Simulation summary

Li₃MnNp₃Se₈ (R3̄m) by r²SCAN → absolute value of the spin moment μ_S at the Mn site (SOC included) 4.17 μ_B, absolute value of the spin moment μ_S at the Np site (SOC included) 3.32 μ_B, total spin moment (SOC included) 14.64 μB per formula unit
MoFe₄Ir (F4̄3m) by r²SCAN → absolute value of the spin moment μ_S at the Mo site (SOC included) 1.02 μ_B, absolute value of the spin moment μ_S at the Fe site (SOC included) 2.56 μ_B, absolute value of the spin moment μ_S at the Ir site (SOC included) 0.35 μ_B, total spin moment (SOC included) 9.02 μB per formula unit
Rh₂Pd₃Pt₃ (Pmmm) by r²SCAN → absolute value of the spin moment μ_S at the Rh site (SOC included) 0.57 μ_B, absolute value of the spin moment μ_S at the Pd site (SOC included) 0.28 μ_B, absolute value of the spin moment μ_S at the Pt site (SOC included) 0.22 μ_B, total spin moment (SOC included) 2.54 μB per formula unit
Rb₃AcNp₂O₉ (P3̄m1) by r2SCAN+U → absolute value of the spin moment μ_S at the Np site (SOC included) 1.01 μ_B